We ran r²SCAN on monoclinic NaGaCl3Br (Cc) and found that its volume of the unit cell is 720.5 Å³ and its number of formula units Z is 4.

We ran PET-OMat-S+D3(BJ) (machine-learned potential) on tetragonal CsMgP (P4/nmm) and found that its volume of the unit cell is 168.5 Å³ and its number of atoms in the cell is 6.